r²SCAN with HSE06's shift gives a-Si34.8Al2.8Ca2O29.6N30.8 (remark: a learned potential made the glass) a computed Tauc gap of 5.064 eV and a real part of the refractive index at 633 nm of 1.806. r²SCAN with HSE06's shift gives a-(Sn0.65Hf0.21Ge0.14)O2 (remark: a learned potential made the glass) a computed Tauc gap of 2.999 eV and a real part of the refractive index at 633 nm of 2.020. r²SCAN with HSE06's shift predicts that a-Hf33.7Zr3.3O40.9N22 (remark: a learned potential made the glass) has a computed Tauc gap of 3.476 eV and a real part of the refractive index at 633 nm of 2.393. r²SCAN with HSE06's shift predicts that amorphous Ge50As16Se34 (remark: a learned potential made the glass; this method failed a lab check: Tauc gap, between like materials) has a computed Tauc gap of 0.437 eV. r²SCAN with HSE06's shift predicts that a-Si-Al-P-O (cation ratio Si:Al:P = 82:10:8) (remark: a learned potential made the glass) has a computed Tauc gap of 7.382 eV and a real part of the refractive index at 633 nm of 1.481. r²SCAN with HSE06's shift predicts that a-Te-Sb-Ag-Ge (23 at.% Sb, 15 at.% Ag and 14 at.% Ge, balance Te) (remark: a learned potential made the glass; this method failed a lab check: Tauc gap, between like materials) has a computed Tauc gap of 0.443 eV.